As measured, TiAl3 (tI8, I4/mmm) has a bulk modulus of 105.6 GPa (polycrystal, average of single-crystal constants). Within r²SCAN, cubic titanium trialuminide is found to have a bulk modulus B of 116 GPa.

Within r²SCAN, Cs3Bi2NbV2O12 in Cc, monoclinic (temperature: 300) is found to have a LTC in the direction of easiest heat flow at 300 K from the phonon Boltzmann equation at the r2SCAN level of 0.79 W/m-K, a direction-averaged phonon thermal conductivity of the isotopically pure crystal at 300 K from the Boltzmann transport equation with r2SCAN of 0.63 W/m-K, a four-phonon contribution to the total scattering rate of heat-carrying phonons at 300 K (BTE, r2SCAN) of 19.8 %, a κ-weighted median phonon MFP (r2SCAN, BTE, 300 K) of 7.1 nm, an aa component of the lattice thermal conductivity tensor at 300 K (BTE with r2SCAN force constants) of 0.53 W/m-K and a b-axis lattice thermal conductivity at 300 K from the Boltzmann transport equation with r2SCAN of 0.56 W/m-K.

Within PET-OMat-S (machine-learned potential), W2Ru3Ir3 in P-6m2, hexagonal is found to have a second-order elastic constant C44 of 163.0 GPa, a Poisson's ratio from the Hill-averaged bulk and shear moduli of 0.260, a vL (polycrystal) of 5.558 km s⁻¹, a vt (polycrystal) of 3.164 km s⁻¹ and a ΘD (elastic) of 429.5 K.

Ba6Ag5Ga in Immm, orthorhombic was studied in r²SCAN, where its average interband ε₂ between 800 and 2500 nm equals 23.

Within r²SCAN, Zr3NiIrPtAl3 in P-6 is found to have a density of states at the Fermi level of 0.38 per eV per atom.

Within r²SCAN, defect chalcopyrite cadmium thioaluminate is found to have an average Bader volume of Cd of 19.9 Å^3, an average Bader volume of Al of 5.2 Å^3 and an average Bader volume of S of 32.2 Å^3.

Hole-type charge carriers in Mg6Se5S in C2/m, monoclinic was studied in HSE06+SOC, where its maximum S²σ/τ at 300 K equals 12 ×10¹⁰ W/(m K² s), its maximum S²σ/τ at 600 K equals 34 ×10¹⁰ W/(m K² s) and its maximum S²σ/τ at 900 K equals 55 ×10¹⁰ W/(m K² s).

Within WC, RaSrSTe in R3m, rhombohedral is found to have a directional harmonic mean hole mass ⟨1/mh*⟩⁻¹ of 0.459 mₑ.

HfAgAuIn in F-43m was studied in r²SCAN, where its density of states at the Fermi level equals 0.31 per eV per atom.

The (11-20) surface of SrIn2SnO6 in R-3 (8.3 Å film) was studied in HSE06, where its calculated electronic band gap equals 3.30 eV.

Within r²SCAN, Ni3Pd2CuSn2 in Pm, monoclinic is found to have an avg. NN distance at the Pd site (12 neighbors) of 2.715 Å.

Within r²SCAN, Fe2NbIn in P4/mmm, tetragonal is found to have a Re(ε) at 633 nm of 0.77 and a dielectric loss factor ε″ at 633 nm wavelength of 31.

SrWF6 in R-3m, rhombohedral was studied in vdW-DF2, where its formation energy from the elements equals -3.16 eV atom⁻¹.

NaYbSiO4 in Pnma, orthorhombic (at 600 K) was studied in r²SCAN, where its lattice thermal conductivity κL of an individual 100 nm crystallite along the a axis equals 1.9 W/m-K, its lattice thermal conductivity along the b axis within a single 100 nm grain equals 2.6 W/m-K and its c-axis κph within one 100 nm crystallite equals 2.1 W/m-K.

Within r²SCAN, the (100) surface of Gd3Ir in Pnma (ending in 2 Gd over Ir) is found to have an electron work function of 2.91 eV.

Ta4CoSi in I422, tetragonal was studied in r²SCAN, where its bulk modulus B equals 228 GPa.